Computed values

| formula | symmetry | case | theory | remark | result |
|---|---|---|---|---|---|
| MgTiCuIn | - | film with its surfaces parallel to the (110) planes, about 11 Å thick, with Ga for the outermost In | hybrid DFT (HSE06) | - | magnetic moment 0.3 μB/atom |
| ordered Mg0.125Zn0.875Se | F-43m | magnesium vacancy (V(Mg)) | r2SCAN with HSE06 band edges | further charges may be stable | emission width at 300 K (electron capture at charge -1) 0.36 eV |
| ordered Mg0.5Cd0.5SiAs2 | I-4 | chlorine at an interstitial site (Cl(i)) | the study of a defect in DD-RSH-CAM (with r2SCAN's lattice and size correction) | - | defect's donor level by DD-RSH-CAM, below the conduction-band bottom 0.70 eV; defect's acceptor level by DD-RSH-CAM, above the valence-band top 1.29 eV; defect's deepest level by DD-RSH-CAM, from the nearer band edge 0.70 eV |
| Li2BaSiS4 | I-42m | (100) facet | DFT (r2SCAN) | - | surface energy 0.5 J/m2 |
| MnNi2Pd | P4/mmm | - | DFT (r2SCAN) | - | nearest neighbours (Mn–Ni) 2.60 Å; nearest neighbours (Ni–Pd) 2.60 Å |
| Ag2CoPdF6 | P-1 | - | r2SCAN+U shifted to the HSE06 gap | - | refractive index at long wavelengths 1.87; electronic permittivity 3.52; refractive index at 589 nm 1.96; birefringence at long wavelengths 0.085; birefringence at 589 nm 0.131; Abbe number 11 |
| Cs2NaRhBr6 | P-3m1 | - | r2SCAN+rVV10 | - | energy above hull 5 meV/atom; cohesive energy 3.18 eV/atom; density 4.51 g/cm³ |
| R-3m LiPb(11-20) on P-6m2 LiPd(10-10) | - | - | r2SCAN+rVV10 | - | shortest distance across 2.68 Å; contact potential -0.75 eV |
| ZnCN2 | R-3m | - | PET-OMAD-S (machine-learned potential) | - | shear modulus (Hill average) 28.19 GPa; Young's modulus (Hill average) 78.31 GPa; elastic constant C11 149.0 GPa; elastic constant C12 68.32 GPa; elastic constant C13 83.25 GPa; elastic constant C33 390.2 GPa |
| C18H22N2O4 | P-1 | - | r2SCAN+D3(BJ) | doubtful: the cell isn't fully relaxed | formation energy -0.3 eV/atom |
| GeSi3 | P3m1 | - | HISS+SOC | - | calculated smallest direct gap 1.670 eV |
| Zr2Au3Ga | Pmm2 | - | DFT (r2SCAN) | metallic, and in good metals electrons carry most of the heat | bulk over shear modulus 2.74; longitudinal sound speed 4.09 km/s; transverse sound speed 2.03 km/s; mean sound speed 2.27 km/s; Debye temperature 257 K; minimum lattice thermal conductivity 0.65 W/(m K) |
| Ag2InBSe4 | I-4 | - | DFT (r2SCAN) | - | refractive indices for light polarised (across c) 2.869; refractive indices for light polarised (along c) 2.848 |
| Ca3UPu2N6 | C2/m | - | DFT (r2SCAN) | - | states at Fermi level with spin-orbit coupling 0.34 per eV per atom |
| Ag4Zn2Ga5 | C2/m | - | DFT (r2SCAN) | - | plasma frequency 7.55 eV; rms Fermi velocity 11.3 ×10⁵ m/s; resistivity times mean free path 10.2 ×10⁻¹⁶ Ω m²; lowest plasma frequency 6.47 eV; highest plasma frequency 8.08 eV; resistivity times mean free path along best axis 8.92 ×10⁻¹⁶ Ω m² |
| Hf2TaMoS4Se4 | C2/m | - | r2SCAN+D3(BJ) | not the ground state | volume 22 Å³/atom |
| Sr on InAs(001) | - | - | DFT (r2SCAN) | - | interface energy -3.70 J/m² |
| NbCo4Mo | C2/m | - | DFT (LDA) | - | density of states within about 0.2 eV of the Fermi level 1.486 states/eV per atom; spin polarisation near the Fermi level -35.85 %; largest spin moment on one atom 0.625 μB |
| Cu2ZnSnSe4 | I-42m | Sn on Zn's site, in the growth that favours it most | r2SCAN with HSE06 band edges | further charges may be stable | formation energy with Fermi level at valence band top (charge +2) 0.24 eV; formation energy with Fermi level at valence band top (charge +1) 0.59 eV |
| Ti2NbP | Pnma | - | DFT (r2SCAN) | - | interband ε2 (3 eV) 17; interband ε2 (5 eV) 9.1 |
| RbVP2O7 | P21/c | - | r2SCAN+U | - | shear modulus 42 GPa; Young's modulus 103 GPa |
| ZrIr2Pt | P4/mmm | - | HSE12s | - | elastic Debye temperature 421.9 K |
| Ba5SrAu5 | C2/m | - | DFT (r2SCAN) | - | nearest neighbours (Sr–Au) 3.21 Å; nearest neighbours (Ba–Au) 3.26 Å |
| Ba3Au2 | P-3m1 | - | DFT (r2SCAN) | - | interband ε2 (3 eV) 3.2; interband ε2 (5 eV) 5.4 |